Calculated properties

Task: estimate the GGA-PBEsol result for aluminium arsenate (F-43m, No. 216).
Answer: lowest optical phonon at the zone centre (negative if imaginary) -114.9 cm⁻¹, mean electronic relative permittivity 2.130, long-wavelength refractive index (mean over directions) 1.459 and birefringence (extraordinary less ordinary index) 0.000
When AlAsO4 (trigonal, P3121) is measured, the refractive index is 1.596 (at 589.6 nm).

Q: What does r2SCAN meta-GGA give for Cu6MgAl (Fm-3m, No. 225)?
A: The lowest optical phonon at the zone centre (negative if imaginary) is 88.02 cm⁻¹.

Task: estimate the r2SCAN meta-GGA result for Li2GaBSe4 (I-4) (on the lattice of Li2GaBS4).
Answer: lowest optical phonon at the zone centre (negative if imaginary) 71.67 cm⁻¹, mean electronic relative permittivity 5.851, long-wavelength refractive index (mean over directions) 2.419 and birefringence (extraordinary less ordinary index) 0.022

Q: What does PET-MAD-S 1.6 (machine-learned potential) give for BaSrPt2Ge6 (Amm2, No. 38) (-1% uniaxial strain along [001])?
A: The lowest optical phonon at the zone centre (negative if imaginary) is 65.61 cm⁻¹.

Task: estimate the r2SCAN meta-GGA result for La3In2Ga (P-3m1).
Answer: lowest optical phonon at the zone centre (negative if imaginary) 59.34 cm⁻¹

Q: What does r2SCAN meta-GGA give for LAO (R-3, No. 148)?
A: The lowest optical phonon at the zone centre (negative if imaginary) is 135.3 cm⁻¹, the mean electronic relative permittivity is 4.077, the long-wavelength refractive index (mean over directions) is 2.019 and the birefringence (extraordinary less ordinary index) is -0.041.
Measurements on LaAlO3 (phase not stated) find an electronic permittivity of 4 and a refractive index of 4.98 (at 299792 nm, at 1 THz).

Q: What does DFT-LDA give for CsCuC2 (P4/mmm, No. 123)?
A: The lowest optical phonon at the zone centre (negative if imaginary) is 18.88 cm⁻¹.

Q: What does GGA-PBEsol give for barium metatantalate (P4/mmm, No. 123) (on the lattice of SrTa2O6)?
A: The lowest optical phonon at the zone centre (negative if imaginary) is 72.33 cm⁻¹.

Q: What does r2SCAN meta-GGA give for FeNi5 (Cmmm)?
A: The lowest optical phonon at the zone centre (negative if imaginary) is 190.1 cm⁻¹.

Task: estimate the PET-MAD-S 1.6 (machine-learned potential) result for W3Mo3SnGe (R3, No. 146).
Answer: lowest optical phonon at the zone centre (negative if imaginary) 101.1 cm⁻¹

Task: estimate the GGA-PBEsol result for VCu (Cmmm, No. 65).
Answer: lowest optical phonon at the zone centre (negative if imaginary) -80.92 cm⁻¹

Q: What does r2SCAN meta-GGA give for TaNb2Mn (Immm, No. 71) (on the lattice of HfNb2Mn)?
A: The lowest optical phonon at the zone centre (negative if imaginary) is 128.5 cm⁻¹.

Task: estimate the HSE06 hybrid DFT result for Zn8SeTe7 (P3m1) (-1% biaxial strain in the (10-10) plane).
Answer: lowest optical phonon at the zone centre (negative if imaginary) 20.88 cm⁻¹

Q: What does rVV10 give for TiSnSe4 (C2/m, No. 12) (+2.4% biaxial strain in the (100) plane, other dimensions held)?
A: The lowest optical phonon at the zone centre (negative if imaginary) is -71.05 cm⁻¹.

Q: What does PET-OMat-S (machine-learned potential) give for Ag2InGaTe4 (I-4, No. 82) (at 8 GPa)?
A: The lowest optical phonon at the zone centre (negative if imaginary) is -26.87 cm⁻¹.

Q: What does rVV10 give for Si2Sb2TeSe5 (P1) (at 3 GPa)?
A: The lowest optical phonon at the zone centre (negative if imaginary) is 39.43 cm⁻¹.

Q: What does GGA-PBEsol give for Sr2AuCu (Fm-3m, No. 225)?
A: The lowest optical phonon at the zone centre (negative if imaginary) is 55.25 cm⁻¹, the electron-phonon coupling constant λ is 0.419 and the electrons' mean free path at 300 K is 7.105 nm.

Q: What does HSE06 hybrid DFT give for BaSc2AgZn (I4mm, No. 107)?
A: The lowest optical phonon at the zone centre (negative if imaginary) is 77.20 cm⁻¹.

Q: What does r2SCAN meta-GGA give for ScB3N4 (P-4m2, No. 115) (on the lattice of AlB3N4)?
A: The lowest optical phonon at the zone centre (negative if imaginary) is -42.11 cm⁻¹.

Q: What does MACE-MPA-0 (machine-learned potential) give for Mg2AlGa3O8 (R-3m, No. 166)?
A: The lowest optical phonon at the zone centre (negative if imaginary) is 124.2 cm⁻¹.

Task: estimate the HSE06 hybrid DFT result for beta-zirconium monosilicide (Cmcm, No. 63) (+3% biaxial strain in the (010) plane, other dimensions held).
Answer: lowest optical phonon at the zone centre (negative if imaginary) 136.3 cm⁻¹

Task: estimate the r2SCAN meta-GGA result for AlB4N5 (Imm2, No. 44) (at 6 GPa).
Answer: lowest optical phonon at the zone centre (negative if imaginary) 306.8 cm⁻¹, mean lattice thermal conductivity at 300 K 214.5 W/(m K) and mean lattice thermal conductivity at 300 K with a single isotope of each element 246.2 W/(m K)

Task: estimate the rVV10 result for PI3 (P-1).
Answer: lowest optical phonon at the zone centre (negative if imaginary) 22.58 cm⁻¹

Task: estimate the PET-OMat-S (machine-learned potential) result for Ta2IrCo3 (R-3m, No. 166).
Answer: lowest optical phonon at the zone centre (negative if imaginary) -74.52 cm⁻¹